SevenNet-0 (machine-learned potential) run on NaCaHfNbO₆ in #216 finished: unit cell volume = 534.4 Å³, number of atoms in the cell = 40
GGA-PBEsol run on Li₂MnBr₅ in #8 finished: volume of the unit cell (16 atoms) = 416.8 Å³, volume per atom = 26.05 Å³
r²SCAN run on AgPt2S3 in P-3m1 finished: unit cell volume (12 atoms) = 225.2 Å³
GGA-PBEsol run on Ag₂CoAu₉ in #12 finished: conventional cell volume (24 atoms) = 395.2 Å³, volume per atom = 16.47 Å³
r²SCAN+U run on Hg₄Ti₆Ta₄O₂₅ in #5 finished: unit cell volume (Z = 2) = 985.9 Å³, volume per atom = 12.64 Å³
MACE-MPA-0 (machine-learned potential) run on ScHfCu₄Ga₂ in #123 finished: unit cell volume = 122.0 Å³, number of atoms in the cell = 8, volume per atom = 15.25 Å³
r²SCAN+U run on Ti₂VO₄ in #43 finished: conventional cell volume (Z = 8) = 594.7 Å³
PET-OMat-S (machine-learned potential) run on Sn₄S₆SeTe in #160 finished: unit-cell volume (hexagonal axes, 36 atoms) = 935.4 Å³, volume per atom = 25.98 Å³